Computed values

r2SCAN run on Te (space group P3121), at 1 GPa (remark: doubtful: two programs disagree under PBEsol) finished: CTE ∥ c at room temperature = -1.114 ×10⁻⁶ K⁻¹ [measured: Te (trigonal, P3121) at ambient pressure: linear thermal expansion coefficient = -1.6 10⁻⁶/K (single crystal, along c, 293 to 373 K)]